Calculated properties

At the r2SCAN+rVV10 level, VBaTlS4 (P21/m) shows an occupied V 3d band centre relative to the VBM of -2.26 eV, a number of 3p electrons per sulfur atom in filled states of 4.7 and an occupied S 3p band centre relative to the VBM of -1.79 eV.
According to r2SCAN+rVV10, Tl5At2Br3 (C2/m) has an occupied Br 4p band centre relative to the VBM of -2.23 eV.